Computed values

Calculations on diffusion of the Ga(In)-V(In) complex in InP (indium phosphide) (q=-3) with RPA+ on r²SCAN's orbitals (remark: this method missed its lab check) yield a migration barrier (in all three dimensions) of 2.22 eV.
With r²SCAN, from the Fermi surface, we obtain for MgIn5S8 in R-3m, #166 a mean plasma frequency of 2.88 eV.